DFT results

Crystal; Method; Intraband plasma frequency Ω_p [eV]; RMS Fermi speed [×10⁶ m/s]; Logarithmic moment ω_ln of the Eliashberg function [meV]; Root-mean-square phonon energy ħω_2 weighted by electron–phonon coupling [meV]; Electron-phonon coupling constant λ times mean square phonon energy [meV²]; Phonon energy at 50% of the integrated e-ph coupling strength λ [meV]
V2GaC MAX phase; r²SCAN; 4.0; 0.35; 31; 41; 540; 32